Calculated properties

According to PBE, ordered Hg₀.₅Zn₀.₅S (space group No. 156) has an energy of formation of -0.47 eV/atom.